First-principles data

r2SCAN, against HSE06's band edges gives Ca on Tm's site in Tm2S3 [P21/m] (remark: 4f levels left out) a depth of the defect's deepest level from the nearer band edge of 0.21 eV and an energy of the defect's acceptor level (E_VBM = 0) of 0.21 eV.